First-principles data

Calculations on orthorhombic Ru3Pd [Cmcm] with r²SCAN yield a magnetic moment of 0.00 μB/formula unit. With PBEsol, we obtain for tetragonal TiAu2 [I4/mmm] a magnetic moment of 0.28 μB/formula unit. Calculations on orthorhombic Y3V4Ni2 [Fddd] with r²SCAN yield a magnetic moment of 0.00 μB/formula unit. Calculations on trigonal CaAl2Si2 [P-3m1] with r2SCAN+rVV10 yield a magnetic moment of 0.00 μB/formula unit. With r²SCAN, we obtain for trigonal ScCu2PbP2 [P-3m1] a magnetic moment of 0.00 μB/formula unit. With r2SCAN+rVV10, we obtain for La4I9Br3 [Pmm2] a magnetic moment of 0.00 μB/formula unit. Calculations on monoclinic MnNi3Ga [C2/c] with r²SCAN yield a magnetic moment of 0.00 μB/formula unit. Calculations on Cu2ZnMn3O8 [P4332] with r2SCAN+rVV10 yield a magnetic moment of 9.00 μB/formula unit. Calculations on monoclinic Sr2Mg3H10 [C2/m] with r²SCAN yield a magnetic moment of 0.00 μB/formula unit. With r²SCAN, we obtain for cubic Ca4TeS3 [Pm-3m] a magnetic moment of 0.00 μB/formula unit. Calculations on cubic Y3SnN [Pm-3m] with r²SCAN yield a magnetic moment of 0.00 μB/formula unit. Calculations on orthorhombic LaRhH [Cmcm] with r2SCAN+rVV10 yield a magnetic moment of 0.00 μB/formula unit.